Computed values

Task: estimate the r²SCAN result for YNi2Ga3 intermetallic in P6/mmm.
Answer: 4p orbital population per Ga atom (occupied states) 2.4 and occupied Ga 4p band center relative to the Fermi level -3.75 eV

Q: What does r²SCAN give for SrPd7Sn2P2 (strontium palladium tin phosphide) in C2/m?
A: The 3p orbital population per P atom (occupied states) is 3.8 and the occupied P 3p band center relative to the Fermi level is -4.49 eV.

Q: What does r²SCAN give for Rh4Sb3Te5 in R3?
A: The 5s orbital population per Te atom (occupied states) is 1.8, the occupied Te 5s band center relative to the Fermi level is -12.40 eV, the 5p orbital population per Te atom (occupied states) is 4.0 and the occupied Te 5p band center relative to the Fermi level is -4.25 eV.

Q: What does r²SCAN give for ScHf2N3 (scandium hafnium nitride) in P-3m1?
A: The 3d orbital population per Sc atom (occupied states) is 1.5, the occupied Sc 3d band center relative to the Fermi level is -4.20 eV, the 5d orbital population per Hf atom (occupied states) is 2.3, the occupied Hf 5d band center relative to the Fermi level is -4.82 eV, the 2p orbital population per N atom (occupied states) is 4.2 and the occupied N 2p band center relative to the Fermi level is -5.38 eV.

Q: What does r²SCAN give for CeIr2Si (cerium iridium silicide) in I41/amd?
A: The 5d orbital population per Ce atom (occupied states) is 2.2, the occupied Ce 5d band center relative to the Fermi level is -3.05 eV, the 4f orbital population per Ce atom (occupied states) is 1.1, the occupied Ce 4f band center relative to the Fermi level is -0.64 eV, the 5d orbital population per Ir atom (occupied states) is 8.0 and the occupied Ir 5d band center relative to the Fermi level is -3.15 eV.

Q: What does r²SCAN give for Sc6GeTe2 in Pnma?
A: The 3d orbital population per Sc atom (occupied states) is 1.9, the occupied Sc 3d band center relative to the Fermi level is -1.46 eV, the 4s orbital population per Ge atom (occupied states) is 1.4, the occupied Ge 4s band center relative to the Fermi level is -8.81 eV, the 4p orbital population per Ge atom (occupied states) is 3.5 and the occupied Ge 4p band center relative to the Fermi level is -2.52 eV.

Task: estimate the r²SCAN result for TiIrPdAl intermetallic in F-43m.
Answer: 3p orbital population per Al atom (occupied states) 2.4 and occupied Al 3p band center relative to the Fermi level -4.21 eV

Q: What does r²SCAN+rVV10 give for double perovskite Cs2BiCuBr6?
A: The 5p orbital population per Cs atom (occupied states) is 6.0, the barycentre of the filled part of the Cs 5p band referenced to the valence band edge Ev is -8.32 eV, the 6s orbital population per Bi atom (occupied states) is 2.0, the barycentre of the filled part of the Bi 6s band referenced to the valence band edge Ev is -10.83 eV, the 6p orbital population per Bi atom (occupied states) is 2.1 and the 3d orbital population per Cu atom (occupied states) is 9.8.